First-principles data

With r2SCAN+rVV10 with HSE06 band edges, we obtain for a bilayer with In2Se3-tet on top of PtSe$_2$ an electron barrier from the lower sheet into the upper of 0.101 eV.